formula & symmetry & system & theory & remark & result \\
\hline
Cu2LaP2 & I4/mmm, no. 139 & - & PBEsol & - & elastic constant C33 128.9 GPa; elastic constant C44 45.31 GPa; Voigt-Reuss-Hill Poisson ratio ν_VRH 0.302; polycrystalline P-wave velocity 5.154 km s⁻¹; polycrystalline transverse sound velocity 2.743 km s⁻¹; θD from elastic constants 359.5 K \\
Ni6Fe2V & C2/m, no. 12 & - & r²SCAN & - & 3d orbital population per V atom (occupied states) 4.0; centre of gravity of the occupied V 3d states with respect to the Fermi energy -2.46 eV; 3d orbital population per Fe atom (occupied states) 6.6; centre of gravity of the occupied Fe 3d states with respect to the Fermi energy -3.34 eV; 3d orbital population per Ni atom (occupied states) 8.8; centre of gravity of the occupied Ni 3d states with respect to the Fermi energy -2.37 eV \\
C13H12O6 & P21, no. 4 & - & r2SCAN+rVV10 & - & splitting of the top two valence bands 0.00 eV \\
Sc2YSe & Cmcm, no. 63 & - & r²SCAN & - & modulus of rigidity (G) 47.1 GPa; Young's modulus 115 GPa; lateral contraction ratio ν 0.22; ρ_calc 4.62 g/cm^3; bulk modulus of elasticity 68.6 GPa; universal anisotropy factor AU 0.32 \\
In2CdCs4Si20 & P42/mmc, no. 131 & - & HSE06 & - & computed band-gap energy 0.99 eV \\
AgBi2Se3Cl & P21/m & V on Bi's site, site 2e at 0.53 0.25 0.34 & HSE06 & - & (+1/0) donor level above the valence band 0.20 eV; donor ionization energy (+1/0) 0.90 eV; acceptor ionization energy (0/-1) 0.59 eV; (0/-1) acceptor level below the conduction band 0.51 eV \\
Ti2MnSe4 & C2/m, no. 12 & - & r²SCAN & - & elastic constant C46 0.6 GPa \\
Gd3ScO & Pm-3m & +2.4% biaxial strain in the (001) plane & LDA+U & not the ground state & computed band-gap energy 0.00 eV \\
PtSc6Se2 & P-62m, no. 189 & - & r²SCAN & - & total ms (with SOC) 0.75 μB per formula unit \\
OsAmBa2O6 & Fm-3m, no. 225 & - & r²SCAN & - & unsigned on-site spin magnetic moment (Am, w/ SOC) 4.80 μB; unsigned on-site spin magnetic moment (Os, w/ SOC) 1.17 μB; total ms (with SOC) 2.93 μB per formula unit \\
SnAu3Ag7 & P3m1, no. 156 & - & r²SCAN & - & Fermi-level density of states 0.26 per eV per atom \\
Bi4Au3La3 & I-43d, no. 220 & Mg dopant on a La site & r2SCAN+rVV10 with HSE06 band edges & - & acceptor ionization energy (0/-1) 0.01 eV; (0/-1) acceptor level below the conduction band 0.76 eV \\
Na2YSbTe4 & P2/m & - & r2SCAN+rVV10 & - & electric field gradient (EFG) Vzz at yttrium nuclei -0.63 ×10²¹ V/m²; Y quadrupolar asymmetry parameter ηQ 0.71; electric field gradient (EFG) Vzz at antimony nuclei 2.11 ×10²¹ V/m²; Sb quadrupolar asymmetry parameter ηQ 0.47; Sb quadrupolar coupling constant CQ (absolute value) 27.7 MHz; Sb NQR frequency ν_NQR (highest line) 8.00 MHz \\
K5PO4F2 & Amm2, no. 38 & - & r²SCAN & - & r2SCAN gap without SOC 4.30 eV \\
SnAlV6 & Pm-3, no. 200 & neutral Sn vacancy, 32-atom simulation cell & r²SCAN & - & average outward relaxation of the first-neighbor shell around the defect -0.094 Å; largest displacement of a host atom 0.095 Å \\
CeBa4S6 & R-3c, no. 167 & - & r2SCAN + SOC & - & valence-band spin splitting Δv 0.00 meV; spin-splitting coefficient αVB 0.00 eV Å; conduction-electron spin splitting 0.00 meV; conduction-band spin-splitting coefficient α 0.00 eV Å \\